DFT results

PBEsol run on TaNb3Co8Ga4 (space group Pm-3m) (remark: another spin order may be lower) finished: net moment = 7.93 μB/formula unit
r2SCAN run on Ni16CuSn4PTeSe (space group I4mm) (remark: the magnetic order is undecided) finished: net moment = 0.40 μB/formula unit
SCAN run on CoGe2 (space group P-3m1) (remark: another spin order may be lower) finished: net moment = 0.90 μB/formula unit
r2SCAN run on Ir8Si (space group Cmmm) finished: net moment = 0.00 μB/formula unit
PBE run on Fe2CoMn (space group P4/mmm) (remark: other calculations of this phase find no net moment) finished: net moment = 7.44 μB/formula unit
r²SCAN+U run on CoRh3O6 (space group Pna2_1) finished: net moment = 0.00 μB/formula unit
r2SCAN run on RhNb3Se6 (space group P6322) finished: net moment = 0.00 μB/formula unit
r2SCAN run on ScNbFe4 (space group F-43m) finished: net moment = 7.16 μB/formula unit
r2SCAN run on RhPt9Al2 (space group P4/mmm) finished: net moment = 2.33 μB/formula unit
HSE06 run on FeCo3Pt4Ni6 (space group Pm) (remark: another spin order may be lower) finished: net moment = 15.23 μB/formula unit
WC run on FeCu (space group P4/mmm) finished: net moment = 2.54 μB/formula unit
r2SCAN run on Y5Al2Sn (space group I4/mcm) finished: net moment = 0.71 μB/formula unit
WC run on MgVO2 (space group C2/m) finished: net moment = 0.00 μB/formula unit
r²SCAN+rVV10 run on BaScS2Cl (space group Pnma) finished: net moment = 0.00 μB/formula unit
r2SCAN run on V3Rh2 (space group I4/mmm) finished: net moment = 0.00 μB/formula unit
r²SCANh run on HgZn4Si5As10 (space group C2) finished: net moment = 0.00 μB/formula unit
r²SCANh run on Zn16HfTi7O32 (space group C2/m) finished: net moment = 0.00 μB/formula unit
r2SCAN run on Fe6NiGe (space group P4/mmm) (remark: another spin order may be lower) finished: net moment = 16.10 μB/formula unit
AM05 run on V2Co3 (space group I4/mmm) (remark: another spin order may be lower) finished: net moment = 1.83 μB/formula unit
PBE run on L12 Fe3Ni (space group Pm-3m) finished: net moment = 6.63 μB/formula unit
r2SCAN run on Ba3ScS4Cl (space group I4/mcm) finished: net moment = 0.00 μB/formula unit
r2SCAN run on AgBiSe2 (space group Fd-3m) finished: net moment = 0.00 μB/formula unit
PBEsol run on K3Ag(CN)3 (space group P-1) finished: net moment = 0.00 μB/formula unit
rev-vdW-DF2 run on YSBr (space group Pmmn) finished: net moment = 0.00 μB/formula unit
HSE06 run on AgCuZnGeS4 (space group I-4) finished: net moment = 0.00 μB/formula unit
r²SCAN+rVV10 run on Y2SnSb (space group Cmcm) finished: net moment = 0.00 μB/formula unit
r²SCAN+U+rVV10 run on Rb2NiBr5 (space group I4mm) finished: net moment = 1.00 μB/formula unit
BLYP run on Nb2Co3Zn2 (space group R-3m) (remark: another spin order may be lower) finished: net moment = 0.81 μB/formula unit
PBE run on HfCoNiSi2 (space group I-4m2) (remark: other calculations of this phase find no net moment) finished: net moment = 0.74 μB/formula unit
r2SCAN run on KMn4AsS3 (space group P4/mmm) finished: net moment = 0.00 μB/formula unit
WC run on V3MoO6 (space group R3) (remark: doubtful; other calculations of this phase find no net moment) finished: net moment = 3.02 μB/formula unit
HSE06 run on Mo2IrCo2Pt3 (space group Pmm2) (remark: another spin order may be lower) finished: net moment = 4.49 μB/formula unit